Computed values

| crystal | symmetry | system | method | work function Φ [eV] |
|---|---|---|---|---|
| TaPd2(0 0 1) surface | Immm, orthorhombic | Pd termination above Ta | r2SCAN meta-GGA | 4.8 |
| MgZrZn2(1 1 0) surface | P4/mmm, tetragonal | 6.5 Å thick film | r2SCAN meta-GGA | 3.8 |
| CaRhGeSi2 | I4mm | (100) surface, 6.2 Å film | DFT (PBEsol) | 4.0 |
| LaAuGa | Imm2 | (011) surface, ending in Au over La | r2SCAN meta-GGA | 2.8 |
| Ba2Pd5In4(0 1 0) surface | Fmmm, orthorhombic | half a layer of Ba2Pd termination above 2 In | r2SCAN meta-GGA | 2.7 |
| cobalt(II) selenide | - | nanosheet, bilayer, one layer rotated by 180°, Se directly above Se | r2SCAN+rVV10 | 4.5 |
| BaPt5(10-11) surface | P6/mmm, hexagonal | half a layer of Pt termination above BaPt2 | r2SCAN meta-GGA | 3.7 |
| NbFe2(0001) surface | P6222, hexagonal | - | r2SCAN+rVV10 | 4.5 |
| MgNiIn(0 1 0) surface | Fddd, orthorhombic | spin polarisation off | DFT (PBEsol) | 3.8 |
| MnCoCdSi | P4mm | (110) surface, 7.8 Å film | DFT-LDA | 4.7 |
| MgAl2 | I41/amd | (103) surface, ending in MgAl2 over MgAl2, pattern: 1 of 2 that end so | r2SCAN meta-GGA | 3.9 |
| ThCu2Ge2(1 1 1) surface | C2/m, monoclinic | - | r2SCAN meta-GGA | 4.3 |
| TiBi2(0 1 1) surface | Fddd, orthorhombic | - | r2SCAN meta-GGA | 4.2 |
| Ho2Ni2Pb | Cmmm | (110) surface, ending in Ho over Ni | r2SCAN meta-GGA | 3.3 |
| Hf2Co(3 1 0) surface | I4/mcm, tetragonal | - | r2SCAN meta-GGA | 3.8 |
| GdCd2(0001) surface | P6/mmm, hexagonal | Gd termination above 2 Cd | r2SCAN meta-GGA | 2.5 |
| TiSn2S6 | - | Sc_Ti center in a sheet, substituted fraction x = 1/4 | DFT (PBEsol) | 6.7 |
| SrCa3Pt(0 1 0) surface | Cmmm, orthorhombic | - | r2SCAN meta-GGA | 2.6 |
| Mg2In(30-32) surface | P-62m, hexagonal | - | r2SCAN meta-GGA | 3.8 |
| MnFeGa(21-30) surface | P63/mmc, hexagonal | - | r2SCAN meta-GGA | 4.5 |
| TiPdNiSn(1 1 0) surface | F-43m, cubic | 8.8 Å thick film | HSE06 hybrid DFT | 4.4 |
| chromium nitride(10-11) surface | P-6m2, hexagonal | Cr termination above N | r2SCAN meta-GGA | 3.5 |
| Co2Sn3Te3 | R-3 | (11-20) surface, ending in Te over Sn3Te2 | r2SCAN meta-GGA | 4.6 |
| Mg3Ti2Al18(1 1 1) surface | Fd-3m, cubic | 3 Al termination above 3 Al and 6 Al | r2SCAN meta-GGA | 4.5 |
| Ag8In(1 1 0) surface | I4/mmm, tetragonal | Ag2In termination above 3 Ag | r2SCAN meta-GGA | 4.2 |
| CaPtSi | Pnma | (101) surface, ending in 2 Ca over Pt | r2SCAN meta-GGA | 2.6 |
| Ti3Ru2(1 0 1) surface | P4/mmm, tetragonal | 11.9 Å thick film | rMS-RPBEl | 3.6 |
| ScMgAu2Si2(0001) surface | P-6m2, hexagonal | Au termination above Si | r2SCAN meta-GGA | 4.7 |
| SrAg4Sb2(10-14) surface | R-3m, rhombohedral | Ag termination above Ag and SrSb2 | r2SCAN meta-GGA | 3.8 |
| Y2Co2In(0 1 0) surface | Cmmm, orthorhombic | Y termination above Co | r2SCAN meta-GGA | 3.0 |
| CBTS(10-14) surface | P3121, trigonal | - | r2SCAN meta-GGA | 4.9 |
| SrRuGe3(10-10) surface | P63/mmc, hexagonal | 10.6 Å thick film | HISS | 3.7 |